First-principles data

[r2SCAN] Sr2CuMnO3S (P4/nmm, no. 129), (001) surface, terminated by O over Sr: moment within spheres of topmost atoms (Mn) = 3.20 μB
[r2SCAN] U2Mo3Si4 (P21/c, no. 14), (010) surface, terminated by UMo over Si: moment within spheres of topmost atoms (U) = 2.53 μB, moment within spheres of topmost atoms (Mo) = 0.01 μB
[r2SCAN] ScRuGa (Imma, no. 74), (110) surface, terminated by a half-occupied layer of RuGa over Sc: moment within spheres of topmost atoms (Ru) = 0.18 μB
[r²SCAN+U] BaMnF4 (Cmc21, no. 36), (100) surface, terminated by a half-occupied layer of BaMnF4 over BaMnF4: moment within spheres of topmost atoms (Mn) = 4.12 μB
[r2SCAN] Sr2Cu(PO4)2 (C2/m, no. 12), (310) surface, terminated by 2 O over O: moment within spheres of topmost atoms (Cu) = 0.61 μB
[r2SCAN] DyFe2Ge2 (I4/mmm, no. 139), (001) surface, terminated by a half-occupied layer of Dy over Ge (remark: 4f moments left out): moment within spheres of topmost atoms (Fe) = 2.75 μB
[r²SCAN+U] Li2FeBr4 (Cmmm, no. 65), (110) surface, terminated by a half-occupied layer of Li over 2 Br: moment within spheres of topmost atoms (Fe) = 3.65 μB
[r²SCAN+U] Na4Fe2O5 (P21/c, no. 14), (10-2) surface, terminated by O over Na: moment within spheres of topmost atoms (Fe) = 3.43 μB
[r²SCAN+U] 3R-CuCrO2, (11-20) surface, terminated by CuCrO2 over CuCrO2: moment within spheres of topmost atoms (Cr) = 2.35 μB
[r2SCAN] α-TiPt, (001) surface, terminated by Pt over Ti: moment within spheres of topmost atoms (Ti) = 1.04 μB
[r²SCAN+U] K3FeO3 (C2/m, no. 12), (001) surface, terminated by a half-occupied layer of K over K (remark: The ionisation energy lies outside the usual range, so it may be wrong): moment within spheres of topmost atoms (Fe) = 3.65 μB
[r2SCAN] ZrMnIr (Imma, no. 74), (101) surface, terminated by a half-occupied layer of Mn over Zr: moment within spheres of topmost atoms (Mn) = 4.16 μB
[r2SCAN] CrGa (R-3m, no. 166), (11-20) surface, terminated by 2 Ga over 2 Cr: moment within spheres of topmost atoms (Cr) = 3.40 μB
[r2SCAN] FePd2 (I4/mmm, no. 139), (103) surface, terminated by FePd2 over FePd2: moment within spheres of topmost atoms (Pd) = 0.26 μB, moment within spheres of topmost atoms (Fe) = 3.37 μB
[r2SCAN] YMnSi (P4/nmm), (001) surface, ending in Y over Si: moment within spheres of topmost atoms (Mn) = 3.42 μB
[r2SCAN] La2Fe2Si2C (C2/m, no. 12), (001) surface, terminated by La over Si: moment within spheres of topmost atoms (Fe) = 1.66 μB